Simulation summary

According to MEAM (force field), cubic palladium in Fd-3m has a unit-cell volume of 386.2 Å³ and a number of atoms in the cell of 24.

At the r2SCAN meta-GGA level, orthorhombic MgNiIr in Imma shows a cell volume of 173.4 Å³ and a number of formula units Z of 4.

According to revPBE+D3, Heusler Ru2MnGa in Fm-3m has a unit cell volume of 206.7 Å³ and a number of atoms in the cell of 16.

At the PET-MAD-S 1.6 (machine-learned potential) level, tetragonal Cd3W2N6 in I4/mmm shows a cell volume V (22 atoms) of 288.1 Å³ and a volume per atom of 13.10 Å³.

According to OFR2, tetragonal CsKH2Br4 in I422 has a volume of the unit cell of 483.0 Å³ and a number of atoms in the cell of 16.

At the r2SCAN+rVV10 level, Be4Te3Se in I-42m shows a conventional cell volume (16 atoms) of 335.8 Å³.

At the r2SCAN+D3(BJ)-ATM level, rhombohedral In5NP4 in R3m shows a cell volume V (hexagonal axes, Z = 3) of 701.5 Å³.

According to HSE06 hybrid DFT, La2Cd3Ga2 in C2/m has a volume of the unit cell of 348.4 Å³, a number of atoms in the cell of 14 and a volume per atom of 24.89 Å³.

According to DFT (PBE), SnTi3C2Ge2 in P3m1 has a unit-cell volume (Z = 1) of 141.0 Å³ and a volume per atom of 17.63 Å³.

At the PET-OMat-S (machine-learned potential) level, B20 nickel monosilicide in P2_13 shows a unit cell volume of 91.42 Å³ and a number of atoms in the cell of 8.

At the r2SCAN meta-GGA level, orthorhombic potassium lutetium tetrafluoride in Pmn2_1 shows a cell volume (12 atoms) of 166.0 Å³ and a volume per atom of 13.83 Å³.

According to DFT (PBEsol), triclinic Cs2CdPbO4 in P1 has a cell volume V of 424.7 Å³ and a number of formula units Z of 3.

At the r2SCAN meta-GGA level, tetragonal LiCu2P2 in I4/mmm shows a conventional cell volume of 141.1 Å³, a number of formula units Z of 2 and a volume per atom of 14.11 Å³.

According to DFT (PBE), zinc-blende scandium nitride in F-43m has a volume of the unit cell (Z = 4) of 116.7 Å³.

According to PET-OMAD-S (machine-learned potential), tetragonal zirconium silicon selenide in P4/nmm has a unit-cell volume (6 atoms) of 107.7 Å³ and a volume per atom of 17.95 Å³.

According to PET-OMat-S (machine-learned potential), rhombohedral Mg4SSe2Te in R3m has a unit cell volume (hexagonal axes) of 664.1 Å³ and a number of formula units Z of 3.

According to DFT (PBEsol), monoclinic ScLuAl2O6 in P2_1/c has a conventional cell volume (Z = 2) of 217.3 Å³ and a volume per atom of 10.87 Å³.

At the PET-OMat-S (machine-learned potential) level, monoclinic silicon carbide in Cm shows a unit-cell volume of 128.4 Å³ and a number of formula units Z of 6.

According to r2SCAN+U, monoclinic Ba7SrLa16Cu4Pt4O40 in C2/m has a conventional cell volume of 2226 Å³ and a number of formula units Z of 2.

At the r2SCAN meta-GGA level, cubic K2PtPuO6 in Fm-3m shows a unit cell volume of 540.0 Å³ and a number of atoms in the cell of 40.

At the PET-MAD-S 1.6+D3(BJ) (machine-learned potential) level, YSc4AlN6 in Pm shows a cell volume of 135.9 Å³ and a number of formula units Z of 1.

According to r2SCAN meta-GGA, monoclinic CsBr2 in C2/m has a volume of the conventional unit cell of 543.1 Å³ and a number of formula units Z of 4.

According to HSE06 hybrid DFT, tetragonal ScPd2Ag in P4/mmm has a conventional cell volume of 65.43 Å³, a number of formula units Z of 1 and a volume per atom of 16.36 Å³.

According to DFT (PBEsol), rock-salt AgBr in Fm-3m has a volume of the conventional unit cell of 182.6 Å³ and a number of formula units Z of 4.

According to r2SCAN+rVV10, BiAlSe2F4 in P3 has a volume of the unit cell of 909.6 Å³ and a number of formula units Z of 6.

According to r2SCAN meta-GGA, cubic In2SnO4 in Fd-3m has a volume of the unit cell of 829.9 Å³ and a number of atoms in the cell of 56.

At the MACE-MPA-0+D3(BJ) (machine-learned potential) level, willemite-II silicon nitride in I-43d shows a volume of the conventional unit cell of 268.2 Å³, a number of formula units Z of 4 and a volume per atom of 9.579 Å³.

At the r2SCAN meta-GGA level, trirutile magnesium bismuthate shows a unit cell volume of 229.0 Å³, a number of atoms in the cell of 18 and a volume per atom of 12.72 Å³.

According to DFT (PBEsol), monoclinic CsAuTe2Se in C2/c has a unit cell volume of 689.1 Å³ and a number of formula units Z of 4.

At the PET-OMat-S (machine-learned potential) level, CsCuBr3 in I4/mmm shows a volume of the unit cell (Z = 4) of 661.4 Å³.

According to SevenNet-l3i5 (machine-learned potential), hexagonal Au2AgCu2In in P-6m2 has a cell volume V of 99.27 Å³ and a number of atoms in the cell of 6.

According to PET-OMat-S (machine-learned potential), orthorhombic Na4Pd3AuPb4 in C222 has a cell volume V of 564.5 Å³ and a number of formula units Z of 2.